B4 magnesium selenide, 6 GPa
functional: GGA-PBEsol
change in cell volume: -9.696 %

Hf2Ge (I4/mcm), at 9 GPa
functional: GGA-PBEsol
change in cell volume: -5.508 %

GaBPSb (P3m1), at 6 GPa
functional: GGA-PBEsol
change in cell volume: -5.620 %

hcp yttrium (P63/mmc), 3 GPa
functional: GGA-PBEsol
change in cell volume: -6.404 %